Simulation summary

Task: estimate the HSE06 result for KHgSbS3 (C2/c).
Answer: calculated minimum direct band gap 2.84 eV and calculated band-gap energy (incl. SOC) 2.68 eV

Q: What does HSE06 give for Ca2Ga2O2Se3 (P-3m1)?
A: The calculated minimum direct band gap is 0.66 eV, the calculated band-gap energy (incl. SOC) is 0.53 eV and the calculated smallest direct gap including spin–orbit coupling (SOC) is 0.53 eV.

Q: What does HSE06 give for BaLu2Si3O10 (P2_1/m)?
A: The calculated minimum direct band gap is 6.58 eV and the calculated band-gap energy (incl. SOC) is 6.54 eV.

Task: estimate the HSE06 result for NaLiSr2Br6 (R3).
Answer: calculated minimum direct band gap 5.74 eV, calculated band-gap energy (incl. SOC) 5.58 eV and calculated smallest direct gap including spin–orbit coupling (SOC) 5.58 eV

Q: What does HSE06 give for the nickel gallium chromium sulfide NiGaCr4S8 (F-43m)?
A: The calculated minimum direct band gap is 1.42 eV.

Task: estimate the r2SCAN result for the lithium barium copper hydride LiBa2CuH6 (Fm-3m).
Answer: calculated minimum direct band gap 1.32 eV

Task: estimate the HSE06 result for helvine (Be3Mn4Si3O12S).
Answer: calculated minimum direct band gap 4.77 eV

Task: estimate the HSE06 result for the mercury zinc oxide Hg2ZnO2 (C2).
Answer: calculated minimum direct band gap 1.74 eV and calculated band-gap energy (incl. SOC) 0.31 eV

Q: What does HSE06 give for the sodium copper oxide Na4CuO3 (Cc)?
A: The calculated minimum direct band gap is 2.87 eV.

Task: estimate the HSE06 result for the actinium niobium oxide Ac5Nb2O12 (C2/m).
Answer: calculated minimum direct band gap 1.89 eV

Task: estimate the HSE06 result for BiO(HCO3) (P2_1/c).
Answer: calculated minimum direct band gap 4.55 eV

Q: What does HSE06 give for Sr2Sb2O2Te3 (C2/m)?
A: The calculated minimum direct band gap is 0.96 eV, the calculated band-gap energy (incl. SOC) is 0.50 eV and the calculated smallest direct gap including spin–orbit coupling (SOC) is 0.78 eV.

Task: estimate the r²SCAN+rVV10 result for C12H12O4 (P-1).
Answer: calculated minimum direct band gap 2.36 eV

Q: What does HSE06 give for YSb3S6 (P2_1/m)?
A: The calculated minimum direct band gap is 1.59 eV and the calculated band-gap energy (incl. SOC) is 1.53 eV.

Q: What does HSE06 give for the thallium yttrium uranium chloride Tl4Y7UCl28 (P1)?
A: The calculated minimum direct band gap is 2.61 eV and the calculated band-gap energy (incl. SOC) is 2.35 eV.

Q: What does HSE06 give for Ag2CdSiSe3S (Cm)?
A: The calculated minimum direct band gap is 1.65 eV and the calculated band-gap energy (incl. SOC) is 1.50 eV.

Q: What does HSE06 give for Tutton salt (NH4)2Be2NiF8·6H2O?
A: The calculated minimum direct band gap is 6.65 eV.

Q: What does HSE06 give for COSCl2 (P2_1/c)?
A: The calculated minimum direct band gap is 4.38 eV and the calculated band-gap energy (incl. SOC) is 4.30 eV.

Q: What does HSE06 give for Ba2MgS2Cl2 (I4/mmm)?
A: The calculated minimum direct band gap is 3.94 eV and the calculated band-gap energy (incl. SOC) is 3.53 eV.

Q: What does HSE06 give for the magnesium titanium oxide Mg11Ti3O14 (R3)?
A: The calculated minimum direct band gap is 2.05 eV.

Q: What does HSE06 give for Pb3GeO5 (P2_1)?
A: The calculated minimum direct band gap is 3.41 eV.

Task: estimate the HSE06+D3 result for Na2Ga2GeS6 (Fdd2).
Answer: calculated minimum direct band gap 4.01 eV
Experimentally, it has a band gap of 3.29 eV (orthorhombic).

Task: estimate the r²SCAN+rVV10 result for the barium tantalum selenide Ba3Ta2Se8 (P2).
Answer: calculated minimum direct band gap 0.85 eV and calculated band-gap energy (incl. SOC) 0.62 eV

Q: What does HSE06 give for CuGa2(SeO3)4 (P21/c)?
A: The calculated minimum direct band gap is 4.00 eV.